DFT results

BaLaIr (space group P-3m1); r²SCAN+rVV10; convex hull distance ΔE_hull 60 meV/atom; energy of cohesion 5.13 eV atom⁻¹; Fermi-level density of states 0.63 per eV per atom; unenhanced Sommerfeld coefficient γ 4.47 mJ/(mol K²); D_calc 6.74 g/cc; formation energy with SOC -0.417 eV atom⁻¹
Au2AgGa (space group Pmc21); PET-MAD, harmonic, at constant volume, on a structure that the potential relaxed and DFT didn't; constant-volume heat capacity CV at 298 K (MLIP, harmonic approximation) 97.6 J/(mol K)
Y3NiAl2 (space group Pnma); r2SCAN; convex hull distance ΔE_hull 55 meV/atom; energy of cohesion 4.45 eV atom⁻¹; Fermi-level density of states 0.73 per eV per atom; unenhanced Sommerfeld coefficient γ 10.38 mJ/(mol K²); D_calc 4.42 g/cc
PtPd2 (space group P-3m1), ε_biax = +3% in the (0001) plane, all other strains zero; PBEsol+DMFT; linear specific heat coefficient γ 13.410 mJ/(mol K²)
SrMoNiP2 (space group I-4m2); PBEsol+DMFT; linear specific heat coefficient γ 5.405 mJ/(mol K²)
GeAsTe glass (atomic ratio Ge:As:Te = 24:30:46); r²SCAN+rVV10 (remark: a learned potential made the glass); vibrational entropy at 300 K 5.30 k_B per atom; ZPE 23.1 meV/atom
Cr2As (space group P4/nmm); PBEsol+DMFT; linear specific heat coefficient γ 17.997 mJ/(mol K²)
Y5RuGe2 (space group Pnma); r2SCAN; convex hull distance ΔE_hull 0.0 meV/atom; energy of cohesion 5.06 eV atom⁻¹; Fermi-level density of states 0.55 per eV per atom; unenhanced Sommerfeld coefficient γ 10.32 mJ/(mol K²); D_calc 5.80 g/cc
HoPdGe (space group Imm2); r2SCAN; convex hull distance ΔE_hull 0.0 meV/atom; Fermi-level density of states 0.36 per eV per atom; unenhanced Sommerfeld coefficient γ 2.52 mJ/(mol K²); D_calc 9.97 g/cc
NdPd2O4 (space group I41/a); r2SCAN; convex hull distance ΔE_hull 0.0 meV/atom; Fermi-level density of states 0.60 per eV per atom; unenhanced Sommerfeld coefficient γ 9.87 mJ/(mol K²); D_calc 7.96 g/cc
TaBe3 (space group R-3m); r2SCAN; phonon entropy Sph(50 K) 2.8 J/(mol K); phonon entropy Sph(100 K) 12.4 J/(mol K); phonon entropy Sph(200 K) 36.0 J/(mol K); phonon entropy Sph(298 K) 60.0 J/(mol K); phonon entropy Sph(600 K) 117.2 J/(mol K); phonon entropy Sph(1000 K) 165.2 J/(mol K)
RuNi5Cu2 (space group Immm); PBEsol+DMFT; linear specific heat coefficient γ 39.168 mJ/(mol K²)